DFT results

ordered Sn0.5Ge0.5Se (space group R-3m, no. 166) by PET-OMAD-S (machine-learned potential) => unit cell volume (hexagonal axes) 570.5 Å³, number of atoms in the cell 24
ordered In0.5Ga0.5As0.5Sb0.5 (space group Pm, no. 6) by PET-MAD-S 1.6 (machine-learned potential) => unit cell volume (12 atoms) 343.8 Å³
InNi4Y (space group F-43m, no. 216) by DFT (r2SCAN) => unit cell volume (24 atoms) 341.0 Å³
Ga4Pt3K (space group P4/mmm, no. 123) by r²SCAN+rVV10 => unit cell volume (Z = 1) 150.9 Å³, volume per atom 18.86 Å³
LiAsF6 (space group R-3, no. 148) by PET-OMAD-S (machine-learned potential) => unit cell volume (hexagonal axes, Z = 3) 294.5 Å³
CsTlMoBr6 (space group P-31c) by r²SCAN+U+rVV10 => unit cell volume (Z = 2) 717.3 Å³
ordered In0.625Ga0.375Se (space group P3m1, no. 156) by PET-OMAD-S+D3(BJ) (machine-learned potential) => unit cell volume 411.5 Å³, number of atoms in the cell 16, volume per atom 25.72 Å³
GaIn3P2Sb2 (space group Cm, no. 8) by DFT (PBEsol) => unit cell volume 451.5 Å³, number of formula units Z 2, volume per atom 28.22 Å³
BiAlNi2Ti2 (space group I-42d, no. 122) by DFT (r2SCAN) => unit cell volume (24 atoms) 404.9 Å³
Mn3SnAs (space group R-3m) by DFT (PBE) (remark: not the ground state) => unit cell volume (hexagonal axes) 278.4 Å³, number of formula units Z 3, volume per atom 18.56 Å³
Cu2InGaSe4 (space group I-4) by HISS+SOC => unit cell volume 370.5 Å³, number of atoms in the cell 16
NbTlO3 (space group C2/c, no. 15) by DFT (r2SCAN) => unit cell volume 1211 Å³, number of formula units Z 16
Ni3Co (space group I4/mmm, no. 139) by DFT (r2SCAN) => unit cell volume 169.4 Å³, number of formula units Z 4
Pt2BaRa3 (space group R3m, no. 160) by DFT (r2SCAN) => unit cell volume (hexagonal axes, Z = 3) 873.4 Å³
TaGe2 (space group P6222) by hybrid DFT (HSE06) => unit cell volume (Z = 3) 143.6 Å³
W2TcSn (space group Fm-3m) by r²SCAN+rVV10 => unit cell volume (Z = 4) 262.9 Å³
Mo4Co2NbTa2 (space group C2/m, no. 12) by MACE-MPA-0 (machine-learned potential) => unit cell volume 278.1 Å³, number of formula units Z 2
Ni8GeSi7 (space group Pm, no. 6) by DFT (PBEsol) => unit cell volume 191.7 Å³, number of formula units Z 1
ZnGeN2 (space group P-6m2, no. 187) by rev-vdW-DF2 => unit cell volume 52.60 Å³, number of formula units Z 1, volume per atom 13.15 Å³
CsSrF3 (space group Pm-3m) by DFT (PBEsol) => unit cell volume 106.8 Å³, number of formula units Z 1
CoZnKH6 (space group P312, no. 149) by DFT (r2SCAN) => unit cell volume 95.59 Å³, number of atoms in the cell 9
Na2SiO3 (space group Cmc21, no. 36) by DFT (PBEsol) => unit cell volume 310.0 Å³, number of atoms in the cell 24
ScYB4 (space group Immm, no. 71) by SevenNet-0 (machine-learned potential) => unit cell volume (12 atoms) 133.5 Å³, volume per atom 11.12 Å³
Ge3Si3N8 (space group C2) by hybrid DFT (HSE06) => unit cell volume 288.8 Å³, number of formula units Z 2
Na2LiSbI6 (space group P4/m, no. 83) by DFT (PBE) => unit cell volume 399.1 Å³, number of atoms in the cell 10
ordered Cs0.25Rb0.75Au (space group Im-3m, no. 229) by PET-OMAD-S (machine-learned potential) => unit cell volume (16 atoms) 538.2 Å³
Li2ZnSiGeO6 (space group P2) by PBE+D3 => unit cell volume 150.4 Å³, number of formula units Z 1, volume per atom 13.68 Å³
TiHfBa2O6 (space group P4/mmm, no. 123) by DFT (PBEsol) (remark: doubtful: the cells may differ in a second way, such as a distortion that only some of them made, so their differences needn't come from the stated change) => unit cell volume 134.3 Å³, number of formula units Z 1
Rh2NdGe2 (space group I4/mmm, no. 139) by DFT (r2SCAN) => unit cell volume 180.8 Å³, number of formula units Z 2
Al6Pt4RhRu (space group I4/mmm, no. 139) by hybrid DFT (HSE06) => unit cell volume (24 atoms) 336.1 Å³
PbZrBa2O6 (space group P4/mmm, no. 123) by vdW-DF-C09 => unit cell volume (Z = 1) 153.8 Å³
ordered InAs0.4Sb0.6 (space group R-3m, no. 166) by DFT (PBEsol) => unit cell volume (hexagonal axes, 30 atoms) 764.3 Å³, volume per atom 25.48 Å³